Calculated properties

Crystal & Symmetry & Case & Functional & Result \\
\hline
Ba$_{2}$CaBi$_{2}$ & Cmc2$_{1}$ & - & r2SCAN+rVV10 & rate of change of the band gap with pressure -102 meV/GPa; calculated change in band gap per unit volumetric strain 2.47 eV; calculated hydrostatic deformation potential of the lowest direct gap (dE/d ln V) 1.08 eV; incompressibility K 24.3 GPa \\
MgTi$_{3}$V$_{5}$O$_{16}$ & P1 & - & r2SCAN+U & calculated smallest direct gap 0.60 eV \\
MgO$_{2}$H$_{2}$(0001) [P-3m1] on SiC$_{2}$N$_{4}$(111) [Pn-3m] & - & - & r2SCAN+rVV10 & ideal work of separation (W$_{sep}$) 0.585 J m-2; shortest interfacial contact distance 1.66 angstrom; interface dipole -2.86 eV \\
NiNb2N4 & Pbam & - & DFT-r2SCAN & largest atomic magnetic moment 0.63 Bohr magnetons; μ$_{0M}$ 0.00 T; absolute value of the spin polarization at E$_{F}$ 0.00 %; energy of the lowest non-ferromagnetic order relative to the ferromagnetic state -25 meV per magnetic atom \\
Ga$_{4}$SnSb$_{2}$Se(101) slab & I-42m & outermost layer a half-occupied layer of Sn, subsurface Ga, from the bulk band edges & DFT-HSE06 & surface ionization potential (IP) 4.65 eV \\
Ba2P2Se6 & P21/c & - & r2SCAN+rVV10 & mean Ba Bader volume 27.5 Å^3; mean P Bader volume 14.7 Å^3; mean Se Bader volume 33.6 Å^3 \\
AgP$_{3}$O$_{9}$ & C222$_{1}$ & - & DFT-r2SCAN & average partial charge on silver by Bader partitioning 1.42 e; average partial charge on phosphorus by Bader partitioning 3.87 e; average partial charge on oxygen by Bader partitioning -1.45 e \\
HfMnNi$_{4}$Ga$_{2}$(0001) slab & R-3m & - & DFT-r2SCAN & surface energy per unit area 1.84 J m-2 \\
Lu$_{3}$HgN & Pm-3m & - & DFT-r2SCAN & mean Lu Bader volume 15.7 Å^3; mean Hg Bader volume 38.8 Å^3; mean N Bader volume 14.0 Å^3 \\
CoNiPd$_{2}$Cu & I4mm & double counting: fixed, bands: r2scan, kelvin: 600 & r2SCAN+DMFT at 600 K with a fixed double counting, paramagnetic & DMFT-calculated electronic gap of the paramagnet 0.0 eV; maximum persistent local magnetic moment along one axis in the paramagnetic state (DMFT) 1.40 Bohr magnetons; highest DMFT-calculated instantaneous local moment along the quantization axis 1.80 Bohr magnetons \\
BiMnVO$_{5}$ & P-1 & - & r2SCAN+U & compression modulus 59 GPa \\
BaV2PdO8 & P-3 & - & DFT-HSE06 & calculated VBM–CBM gap 3.34 eV \\